Simulation summary

Calculations on KBaAsS4 in P21/m with r2SCAN+rVV10 yield an electron band mass of 0.95 m_e.

With GGA-PBEsol, we obtain for Y2CuAgSe4 in Cm an electron band mass of 0.70 m_e.

Calculations on monoclinic Rb5TlCl2Br4 in Cm with r²SCAN yield an electron band mass of 0.65 m_e.

With r²SCAN, we obtain for tetragonal Cu2ZnZrSe4 in I-42m an electron band mass of 0.63 m_e.

Calculations on C8H6O4S2W in P-1 with r2SCAN+rVV10 yield an electron band mass of 6.10 m_e.

Calculations on monoclinic C10H16N10S2Zn in C2/c with r2SCAN+rVV10 yield an electron band mass of 11.00 m_e.

Calculations on HoPS4 in I41/acd with r²SCAN yield an electron band mass of 1.70 m_e.

With r2SCAN+U, we obtain for triclinic Li5Ni3Mn2O10 in P-1 an electron band mass of 7.30 m_e.

With HSE06, we obtain for tetragonal InGa4P3As2 in I-4m2 an electron band mass of 0.09 m_e.

Calculations on rhombohedral BaCaSe2 in R-3m with r2SCAN+rVV10 yield an electron band mass of 0.41 m_e.

Calculations on monoclinic SrMnTaO5 in C2/c with r2SCAN+U yield an electron band mass of 5.60 m_e.

With r2SCAN+rVV10, we obtain for rhombohedral K4ScPu3Te8 in R-3m an electron band mass of 11.00 m_e.

Calculations on monoclinic Rb11O5Br in C2/m with r2SCAN+rVV10 yield an electron band mass of 0.45 m_e.

With LDA, we obtain for C6H4BCl3N2Te in C2/m an electron band mass of 2.13 m_e.

Calculations on orthorhombic NbOF3 in P212121 with r²SCAN yield an electron band mass of 1.70 m_e.

Calculations on tetragonal FrLiCdS2 in I-4m2 with r2SCAN+rVV10 yield an electron band mass of 0.24 m_e.